Within r2SCAN, the (001) surface plane of Pt2CuZn (I4/mmm) (top layer 2 Pt, then CuZn and, on the other side, top layer CuZn, then 2 Pt) is found to have a surface energy γ̄ (mean of top and bottom surfaces) of 2.01 J/m^2 and a mean direction-averaged surface stress (tensile positive) of 2.2 N/m.